| compound | space group | system | functional | refractive index n of the film at 365 nm | extinction coefficient k of the film at 365 nm |
|---|---|---|---|---|---|
| Cd<sub>5</sub>NiCo<sub>4</sub> | P4/mmm | gap: HSE06, wavelength: 365, period: 100, width: 30, height: 150 | r2SCAN, with independent particles | 2.34 | 2.67 |